formula & symmetry & system & functional & remark & result \\
\hline
orthorhombic Cd3TeSe2 & Fdd2, no. 43 & - & r2SCAN+rVV10 & - & one-dimensional rms displacement of Cd atoms at 0 K 0.049 Å; one-dimensional rms displacement of Te atoms at 0 K 0.043 Å; one-dimensional rms displacement of Se atoms at 0 K 0.046 Å \\
cubic Sr2CaTeO6 & Fm-3m, no. 225 & - & DFT (r2SCAN) & - & occupation n_5s per Te atom 0.6; occupied Te 5s band center relative to the valence band maximum -8.65 eV; occupation n_5p per Te atom 1.2; occupied Te 5p band center relative to the valence band maximum -4.85 eV; occupation n_2p per O atom 5.2; occupied O 2p band center relative to the valence band maximum -1.98 eV \\
tetragonal LuCuAs2 (lutetium copper arsenide) & P4/nmm, no. 129 & (102) surface plane, outermost layer CuAs, subsurface Lu & DFT (r2SCAN) & - & WF 4.11 eV \\
rhombohedral Cu5Co4AlO10 (copper cobalt aluminum oxide) & R-3m, no. 166 & - & r2SCAN+U & - & atomic volume 9.9 Å³/atom \\
rhombohedral intermetallic Sc2Zr3Zn2 & R3m, no. 160 & - & DFT (r2SCAN) & - & mean imaginary dielectric constant ε₂ due to interband transitions at wavelengths of 800 to 2500 nm 45 \\
tetragonal Sr2CaWO6 (strontium calcium tungsten oxide) & I4/m, no. 87 & positive charge carriers (holes) & HSE06+SOC & - & Seebeck coefficient at 300 K and a carrier concentration of 1e+18 cm⁻³ 810 μV/K; Seebeck coefficient at 300 K and a carrier concentration of 1e+19 cm⁻³ 612 μV/K; Seebeck coefficient at 300 K and a carrier concentration of 1e+20 cm⁻³ 413 μV/K; Seebeck coefficient at 300 K and a carrier concentration of 1e+21 cm⁻³ 216 μV/K \\
monoclinic HfO2 & P21/c & Ca on Hf's site next to In on Hf's site & hybrid DFT (HSE06) & the host may rearrange around Ca_Hf–In_Hf(-1) & defect magnetic moment μ in the q = -1 state 0 Bohr magnetons \\
monoclinic RbK3Ag2As2 (rubidium potassium silver arsenide) & Pm, no. 6 & - & r2SCAN+SOC & - & valence-band spin-splitting energy 0.00 meV; spin-splitting energy ΔE (CB) 0.00 meV; spin-splitting coefficient α for conduction electrons 0.11 eV Å \\
triclinic YPSe3S & P-1, no. 2 & at 300 kelvin & r2SCAN+rVV10 & - & cutoff frequency for 50% of the phonon heat transport 31 cm^-1; cutoff frequency for 90% of the phonon heat transport 101 cm^-1 \\
hexagonal KCoCl3 (potassium cobalt chloride) & P63/mmc, no. 194 & - & hybrid DFT (HSE06) & - & max abs(m) in Co atomic spheres 2.67 Bohr magnetons \\
tetragonal Li2NbVOs2Ge2 & P-4m2, no. 115 & - & DFT (r2SCAN) & - & electron effective mass 0.59 m0 \\
AgGaTeS & I212121 & - & DFT (r2SCAN) & - & AgGaS2–AgGaTe2 mixing energy (I-42d endmembers as reference) 36.63 meV per atom \\